Calculated properties

Ti3Ni4P4 (Pm), (10-1) surface plane, outermost layer TiP, subsurface Ti by r²SCAN → work function Φ 3.8 eV
LaRhIn5 (P4/mmm), (001) surface plane, outermost layer 2 In, subsurface Rh by r²SCAN → work function Φ 4.0 eV
ScPt2 (I4_1/amd), (116) surface plane by r²SCAN → work function Φ 4.4 eV
yttrium disulfide (P4/nmm), (110) surface plane by r2SCAN+rVV10 → work function Φ 4.1 eV
Pt3Al (I4/mcm), (001) surface plane, outermost layer PtAl, subsurface 2 Pt by r²SCAN → work function Φ 5.0 eV
C15 HoIr2, (111) surface plane, outermost layer a half layer of Ir, subsurface Ho by r²SCAN → work function Φ 3.1 eV
Mg4NiPt3 (I4/mmm), (001) surface plane, outermost layer a half layer of NiPt, subsurface 2 Mg by r²SCAN → work function Φ 4.0 eV
AgCu5 (P4/mmm), (110) surface, 7.5 Å film by r2SCAN+SOC → work function Φ 4.5 eV
Mn2CoGe (Imm2), (011) surface plane, outermost layer Mn, subsurface Co by r²SCAN → work function Φ 3.8 eV
CaIr3Si7 (R-3c), (10-11) surface plane, outermost layer Si, subsurface IrSi by r²SCAN → work function Φ 4.3 eV
Sr2Au2Bi (Cmmm), (010) surface plane, outermost layer Bi, subsurface Sr by r2SCAN+rVV10 → work function Φ 4.5 eV
Nb6RuPd (Pm-3), (110) surface plane, outermost layer 2 Nb, subsurface 2 Nb and 2 Nb by r²SCAN → work function Φ 3.8 eV